First-principles data

Electrons as charge carriers in rocksaline MgMoN₂ was studied in HSE06 + spin-orbit coupling, where its peak thermoelectric power factor per relaxation time at 300 K equals 22 ×10¹⁰ W/(m K² s), its peak thermoelectric power factor per relaxation time at 600 K equals 41 ×10¹⁰ W/(m K² s) and its peak thermoelectric power factor per relaxation time at 900 K equals 61 ×10¹⁰ W/(m K² s). Within the Bethe-Salpeter equation (on r2SCAN's bands), cubic Ag₂O is found to have a Bethe-Salpeter binding energy Eb of the first singlet exciton of 0.105 eV, an exciton singlet–triplet splitting of 15.6 meV and an energy of the first non-dark singlet exciton relative to the lowest singlet of 105 meV. Within r2SCAN+U, monoclinic manganese chromium oxide MnCrO₄ (space group P2/c) is found to have a zz component of the Mn electric-field-gradient tensor in its principal axis system of 0.88 ×10²¹ V/m², a ηQ(Mn) of 0.77, a Mn NQCC (absolute value) of 7.04 MHz, a max. NQR freq. (Mn) of 1.93 MHz, a zz component of the Cr electric-field-gradient tensor in its principal axis system of -5.84 ×10²¹ V/m² and a ηQ(Cr) of 0.37. Within r²SCAN, monoclinic GdO₁₂P₄Rb (space group P2₁/c) is found to have a local magnetic moment on Gd of 6.88 μ_B. Dy at the Na position in triclinic HfNa₂O₇Si₂ (space group P1̄) (Wyckoff 2i, x = 0.26, y = 0.15, z = 0.51, growth conditions giving the defect its lowest formation energy) was studied in r2SCAN with HSE06 band edges, where its ΔEf(q = +2) with the Fermi energy at the VBM equals -7.38 eV and its ΔEf(q = 0) with the Fermi energy at the VBM equals 3.69 eV. Within r2SCAN + spin-orbit coupling, electrons as charge carriers in trigonal B₆BaF₂O₂₄Si₃Y₆ (space group P3m1) is found to have a Seebeck coefficient S at T = 300 K and doping concentration 1e+18 cm⁻³ of -494 μV/K, a Seebeck coefficient S at T = 300 K and doping concentration 1e+19 cm⁻³ of -299 μV/K, a Seebeck coefficient S at T = 300 K and doping concentration 1e+20 cm⁻³ of -127 μV/K and a Seebeck coefficient S at T = 300 K and doping concentration 1e+21 cm⁻³ of -27 μV/K. Within r²SCAN, monoclinic HgO₆RhTe (space group C2/c) is found to have a size of the spin moment per rhodium atom with spin-orbit interaction included of 0.47 μ_B and a total spin magnetization with SOC of 0.99 μB per formula unit. orthorhombic barium strontium oxide Ba₃Sr₄O₇ (space group Immm) was studied in r²SCAN, where its net magnetization equals 0.00 μB/atom. Within r²SCAN, AgCd2TeO6 (space group P1) is found to have a hole effective mass at 17° from the a axis of 2.1 m_0, a hole effective mass at 11° from the b axis of 5.1 m_0 and a hole effective mass at 13° from the c* axis of 23 m_0. cubic RhSn₂ intermetallic (space group Fm3̄m) (in the PtSn₂ lattice) was studied in r²SCAN, where its DOS near EF (about ±0.2 eV) equals 0.403 states/eV per atom and its Fermi velocity averaged over the Fermi surface equals 8.315 10⁵ m/s. Within r2SCAN+D3(BJ), hexagonal S₂Se₂VW (space group P6̄m2) is found to have a net magnetization of 0.17 μB/atom. YRhGe2 (space group Immm) was studied in r2SCAN + spin-orbit coupling (remark: The undoped crystal's own electrons and holes change the coefficient by 10 μV/K or more up to 10²¹ per cm³ at 300 K, up to 10²¹ at 600 K and up to 10²¹ at 900 K, and the second set's often at heavier doping and lower temperature too. Those values, of which some even have their sign reversed, hang on the overlap, and on giving electrons and holes the same relaxation time), where its Seebeck coefficient S of the undoped material at 300 K equals -3 μV/K, its Seebeck coefficient S of the undoped material at 600 K equals -5 μV/K and its Seebeck coefficient S of the undoped material at 900 K equals -7 μV/K.